* I-aurous bromide: PBE+D3(BJ) volume of the conventional unit cell (16 atoms) 447.8 Å³
* PrMnPb2 (P-62m, hexagonal): PBE unit-cell volume (Z = 6) 681.1 Å³
* AuInO2 (R-3m, rhombohedral): r2SCAN volume of the conventional unit cell (hexagonal axes) 177.8 Å³, number of atoms in the cell 12, volume per atom 14.82 Å³
* Sc2SbTe (R-3m, rhombohedral): HSE06 cell volume V (hexagonal axes) 302.6 Å³, number of formula units Z 3
* Lu(OH)Cl2 (P-1, triclinic): r2SCAN+D4 conventional cell volume (Z = 2) 204.2 Å³
* La2PdCuGe2 (P-6m2): PBEsol volume of the conventional unit cell (Z = 1) 131.2 Å³, volume per atom 21.87 Å³
* ZnCdO2 (P-6m2, hexagonal): HSE06 unit cell volume 54.89 Å³, number of formula units Z 1
* CdPt5As (P4/mmm, tetragonal): HSE12 unit cell volume (7 atoms) 113.2 Å³
* NbCrCSi (Pmm2, orthorhombic): MACE-MPA-0 (machine-learned potential) cell volume V (Z = 1) 48.75 Å³
* CaFeNiSi2 (I-4m2, tetragonal): r2SCAN volume of the conventional unit cell (Z = 2) 149.7 Å³
* HfVPt6 (Fm-3m, cubic): r2SCAN unit-cell volume 496.0 Å³, number of atoms in the cell 32
* chalcopyrite ZnGeP2 (I-42d): PBEsol unit cell volume (Z = 4) 315.3 Å³, volume per atom 19.70 Å³
* covellite CuS (P63/mmc): r2SCAN unit cell volume 201.5 Å³, number of formula units Z 6
* Cs3CrF7 (P4/mbm, tetragonal): PBE+U unit cell volume (Z = 2) 468.6 Å³
* NaSrBiO3 (P21/c, monoclinic): r2SCAN+rVV10 volume of the unit cell (24 atoms) 389.8 Å³
* Y2Pt2O7 (Fd-3m): r2SCAN+rVV10 unit cell volume 1050 Å³, number of atoms in the cell 88